First-principles data

According to DFT (PBE), lithium silver chloride (LiAg3Cl4) in C2/m has a volume of the conventional unit cell of 337.2 Å³ and a number of atoms in the cell of 16.
According to DFT (r2SCAN), gadolinium telluride (Gd5Te7) in P-1 has a volume of the conventional unit cell of 420.7 Å³, a number of atoms in the cell of 12 and a volume per atom of 35.06 Å³.
According to DFT (PBE), potassium yttrium sulfide (KYS2) in R-3m has a volume of the conventional unit cell (hexagonal axes, Z = 3) of 314.1 Å³.
According to TM, 9R copper has a volume of the conventional unit cell (hexagonal axes) of 101.7 Å³ and a number of atoms in the cell of 9.
At the DFT (r2SCAN) level, rock-salt PbSe in Fm-3m shows a volume of the conventional unit cell of 236.1 Å³ and a number of formula units Z of 4.
According to rVV10, tungsten chromium molybdenum oxide (W2CrMoO12) in Cm has a volume of the conventional unit cell (32 atoms) of 404.8 Å³.
According to DFT (PBEsol), SrCa5Se6 in C2/m has a volume of the conventional unit cell (24 atoms) of 627.3 Å³.
According to LAK, rubidium auride (RbAu) in Pm-3m has a volume of the conventional unit cell of 73.30 Å³ and a number of formula units Z of 1.
According to r2SCAN+D4, LiOH·3H2O in P1 has a volume of the conventional unit cell (12 atoms) of 82.08 Å³.
At the DFT (r2SCAN) level, ThOF2 in Pmmn shows a volume of the conventional unit cell of 101.3 Å³, a number of atoms in the cell of 8 and a volume per atom of 12.66 Å³.
At the DFT (r2SCAN) level, sodium platinum boride (NaPt3B) in P6/mmm shows a volume of the conventional unit cell of 147.8 Å³ and a number of atoms in the cell of 10.
According to hybrid DFT (HSE06), AlLaOP2Zn in R3m has a volume of the conventional unit cell (hexagonal axes) of 348.3 Å³, a number of formula units Z of 3 and a volume per atom of 19.35 Å³.
At the PBE+D3(BJ) level, calcium bismuth tantalum oxide (Ca3BiTaO7) in I4mm shows a volume of the conventional unit cell (24 atoms) of 388.5 Å³.
At the DFT (PBEsol) level, hafnium zirconium molybdenum nitride (Hf2ZrMo3N6) in P-62m shows a volume of the conventional unit cell (12 atoms) of 129.4 Å³ and a volume per atom of 10.79 Å³.
According to rigid-ion Morse (force field), Ge2O8SiZr in Cmmm has a volume of the conventional unit cell of 239.3 Å³, a number of formula units Z of 2 and a volume per atom of 9.970 Å³.
At the DFT (PBEsol) level, Hg7S5Se2 in R3m shows a volume of the conventional unit cell (hexagonal axes) of 1105 Å³, a number of formula units Z of 3 and a volume per atom of 26.32 Å³.
According to DFT-LDA, V3Bi2 in R-3m has a volume of the conventional unit cell (hexagonal axes) of 545.1 Å³ and a number of formula units Z of 6.
At the DFT (PBEsol) level, Li2HfZn3 in P4/mmm shows a volume of the conventional unit cell (6 atoms) of 90.16 Å³ and a volume per atom of 15.03 Å³.
According to rSCAN, B2 CuPd has a volume of the conventional unit cell (2 atoms) of 26.60 Å³.
At the DFT (PBEsol) level, cadmium hexafluorozirconate (CdZrF6) in Cmme shows a volume of the conventional unit cell of 400.7 Å³, a number of formula units Z of 4 and a volume per atom of 12.52 Å³.
According to DFT (r2SCAN), tetragonal LaVO4 in I41/amd has a volume of the conventional unit cell of 364.7 Å³ and a number of formula units Z of 4.
According to hybrid DFT (HSE06), intermetallic Y6Zn3Al2Ga in Immm has a volume of the conventional unit cell (Z = 2) of 554.6 Å³ and a volume per atom of 23.11 Å³.
According to r2SCAN+U, cesium nickel palladium fluoride (Cs2Ni3PdF12) in R-3m has a volume of the conventional unit cell (hexagonal axes, Z = 3) of 835.4 Å³ and a volume per atom of 15.47 Å³.
At the HSE06+D3 level, 2H beta-gallium monoselenide shows a volume of the conventional unit cell (8 atoms) of 201.2 Å³.
According to MS2, intermetallic SrRu2Sn2 in I4/mmm has a volume of the conventional unit cell (Z = 2) of 225.4 Å³ and a volume per atom of 22.54 Å³.
At the DFT (r2SCAN) level, tantalum rhenium carbide (TaRe2C2) in R-3m shows a volume of the conventional unit cell (hexagonal axes, 15 atoms) of 171.9 Å³ and a volume per atom of 11.46 Å³.
At the N12 level, Mg4SSe2Te in Aem2 shows a volume of the conventional unit cell of 840.3 Å³ and a number of atoms in the cell of 32.
At the DFT (r2SCAN) level, strontium nickel phosphide (Sr4Ni3P) in Pmm2 shows a volume of the conventional unit cell (8 atoms) of 206.4 Å³.
According to r2SCAN+rVV10, SbSnTe2 in P4/mmm has a volume of the conventional unit cell of 124.7 Å³ and a number of atoms in the cell of 4.
At the SevenNet-l3i5 (machine-learned potential) level, Hf2N2S in P63/mmc shows a volume of the conventional unit cell of 143.2 Å³ and a number of atoms in the cell of 10.
At the DFT (r2SCAN) level, ThZn2 in P63/mmc shows a volume of the conventional unit cell (6 atoms) of 129.2 Å³ and a volume per atom of 21.54 Å³.
At the PET-OMAD-S (machine-learned potential) level, GaAlP2 in R3m shows a volume of the conventional unit cell (hexagonal axes) of 243.5 Å³ and a number of atoms in the cell of 12.